Crystal & Space group & Theory & Cell volume (8 atoms) [Å³] \\
\hline
tetragonal AgYAs$_{2}$ & P4/nmm & SevenNet-0 (machine-learned potential) & 166.4 \\